First-principles data

formula & space group & system & functional & remark & result \\
\hline
zirconium disulphide & R$\bar{3}$m, No. 166 & n-type conduction & HSE06 + SOC & - & Seebeck coefficient α for a doping density of 1e+18/cm³ at 300 K -537 μV/K; Seebeck coefficient α for a doping density of 1e+19/cm³ at 300 K -340 μV/K; Seebeck coefficient α for a doping density of 1e+20/cm³ at 300 K -158 μV/K; Seebeck coefficient α for a doping density of 1e+21/cm³ at 300 K -45 μV/K \\
NaCl-type barium monosulfide & - & n-type conduction & HSE06 + SOC & - & Seebeck coefficient α for a doping density of 1e+18/cm³ at 300 K -500 μV/K; Seebeck coefficient α for a doping density of 1e+19/cm³ at 300 K -304 μV/K; Seebeck coefficient α for a doping density of 1e+20/cm³ at 300 K -128 μV/K; Seebeck coefficient α for a doping density of 1e+21/cm³ at 300 K -32 μV/K \\
TaRuAs & F$\bar{4}$3m, No. 216 & n-type conduction & HSE06 + SOC & - & Seebeck coefficient α for a doping density of 1e+18/cm³ at 300 K -464 μV/K; Seebeck coefficient α for a doping density of 1e+19/cm³ at 300 K -270 μV/K; Seebeck coefficient α for a doping density of 1e+20/cm³ at 300 K -104 μV/K; Seebeck coefficient α for a doping density of 1e+21/cm³ at 300 K -51 μV/K \\
Cs$_3$IO$_5$ & Cmcm, No. 63 & holes in the valence band & r²SCAN + SOC & The holes are so heavy that they may hop rather than move in bands, which the calculation assumes & Seebeck coefficient α for a doping density of 1e+18/cm³ at 300 K 797 μV/K; Seebeck coefficient α for a doping density of 1e+19/cm³ at 300 K 598 μV/K; Seebeck coefficient α for a doping density of 1e+20/cm³ at 300 K 400 μV/K; Seebeck coefficient α for a doping density of 1e+21/cm³ at 300 K 199 μV/K \\
yavapaiite-type BaGe(PO$_4$)$_2$ & C2/m, No. 12 & holes in the valence band & HSE06 + SOC & - & Seebeck coefficient α for a doping density of 1e+18/cm³ at 300 K 684 μV/K; Seebeck coefficient α for a doping density of 1e+19/cm³ at 300 K 486 μV/K; Seebeck coefficient α for a doping density of 1e+20/cm³ at 300 K 291 μV/K; Seebeck coefficient α for a doping density of 1e+21/cm³ at 300 K 108 μV/K \\
BaSrCaMgSi$_2$O$_8$ & P3m1, No. 156 & holes in the valence band & r²SCAN + SOC & - & Seebeck coefficient α for a doping density of 1e+18/cm³ at 300 K 782 μV/K; Seebeck coefficient α for a doping density of 1e+19/cm³ at 300 K 584 μV/K; Seebeck coefficient α for a doping density of 1e+20/cm³ at 300 K 387 μV/K; Seebeck coefficient α for a doping density of 1e+21/cm³ at 300 K 193 μV/K \\
Cu$_2$ZnSiTeSe$_3$ & Cm, No. 8 & n-type conduction & HSE06 + SOC & - & Seebeck coefficient α for a doping density of 1e+18/cm³ at 300 K -272 μV/K; Seebeck coefficient α for a doping density of 1e+19/cm³ at 300 K -133 μV/K; Seebeck coefficient α for a doping density of 1e+20/cm³ at 300 K -52 μV/K \\
lithium boronitride & P2$_1$/c, No. 14 & n-type conduction & HSE06 + SOC & - & Seebeck coefficient α for a doping density of 1e+18/cm³ at 300 K -529 μV/K; Seebeck coefficient α for a doping density of 1e+19/cm³ at 300 K -333 μV/K; Seebeck coefficient α for a doping density of 1e+20/cm³ at 300 K -150 μV/K; Seebeck coefficient α for a doping density of 1e+21/cm³ at 300 K -37 μV/K \\
tetragonal zirconium oxide & - & holes in the valence band & HSE06 + SOC & - & Seebeck coefficient α for a doping density of 1e+18/cm³ at 300 K 770 μV/K; Seebeck coefficient α for a doping density of 1e+19/cm³ at 300 K 572 μV/K; Seebeck coefficient α for a doping density of 1e+20/cm³ at 300 K 375 μV/K; Seebeck coefficient α for a doping density of 1e+21/cm³ at 300 K 187 μV/K \\
Cu$_2$HgSnSe$_2$S$_2$ & Fmm2, No. 42 & holes in the valence band & r²SCAN + SOC & The undoped crystal's own electrons and holes change the coefficient by 10 μV/K or more up to 10¹⁹ per cm³ at 300 K, up to 10²⁰ at 600 K and up to 10²⁰ at 900 K, and the second set's often at heavier doping and lower temperature too. Those values, of which some even have their sign reversed, hang on the gap, and on giving electrons and holes the same relaxation time. r2SCAN usually makes a gap too narrow. HSE06 gives these bands a gap of 0.54 eV & Seebeck coefficient α for a doping density of 1e+18/cm³ at 300 K -66 μV/K; Seebeck coefficient α for a doping density of 1e+19/cm³ at 300 K 223 μV/K; Seebeck coefficient α for a doping density of 1e+20/cm³ at 300 K 197 μV/K; Seebeck coefficient α for a doping density of 1e+21/cm³ at 300 K 67 μV/K \\
strontium dioxide & C2/c, No. 15 & n-type conduction & HSE06 + SOC & - & Seebeck coefficient α for a doping density of 1e+18/cm³ at 300 K -579 μV/K; Seebeck coefficient α for a doping density of 1e+19/cm³ at 300 K -381 μV/K; Seebeck coefficient α for a doping density of 1e+20/cm³ at 300 K -188 μV/K; Seebeck coefficient α for a doping density of 1e+21/cm³ at 300 K -50 μV/K \\
Zn$_4$SeS$_3$ & R3m, No. 160 & holes in the valence band & r²SCAN + SOC & - & Seebeck coefficient α for a doping density of 1e+18/cm³ at 300 K 454 μV/K; Seebeck coefficient α for a doping density of 1e+19/cm³ at 300 K 258 μV/K; Seebeck coefficient α for a doping density of 1e+20/cm³ at 300 K 84 μV/K; Seebeck coefficient α for a doping density of 1e+21/cm³ at 300 K 32 μV/K \\